Simulation summary

Task: estimate the PBE plus HSE06's difference at one k-point, with HSE06 band edges result for the Se–Al pair in 4-µm-thick silicon with a doping concentration of 5×10¹⁴ cm⁻³.
Answer: first level above the VBM 0.876 eV and energy distance from the last level up to the conduction band 0.279 eV